Simulation summary

When Ti2Fe4O9 (space group P-1) is calculated with r²SCAN+U, the total magnetic moment per atom is 0.5 Bohr magnetons per atom.